Simulation summary

With TM, we obtain for La4InGa3O12 in P-1 (remark: doubtful: it includes the strain energy of another functional's geometry) a ΔE_mix vs. Pnma LaInO3 and Pnma LaGaO3 of 17.23 meV per atom.